DFT results

Compound; Space group; Theory; Result
Mo2Ga2C; #194; GGA-PBEsol; "unit cell volume (10 atoms) 142.3 Å³; volume per atom 14.23 Å³"
zinc-blende MgTe; -; r²SCAN; "unit cell volume 270.3 Å³; number of atoms in the cell 8"
In2Bi; #191; RPBE+SOC; "unit cell volume 94.96 Å³; number of atoms in the cell 3; volume per atom 31.65 Å³"
KLuS2; #166; revTPSS; "unit cell volume (hexagonal axes) 272.5 Å³; number of atoms in the cell 12"
HfSi2C3; #186; GGA-PBE; unit cell volume (12 atoms) 147.4 Å³
In2SeS; #160; r2SCAN+D3(BJ); "unit cell volume (hexagonal axes) 335.5 Å³; number of formula units Z 3"
AsSb3Se3Te3; #8; optB88-vdW; "unit cell volume 607.6 Å³; number of atoms in the cell 20"
CaAl2C2; P-3m1; GGA-PBEsol; "unit cell volume (5 atoms) 64.27 Å³; volume per atom 12.85 Å³"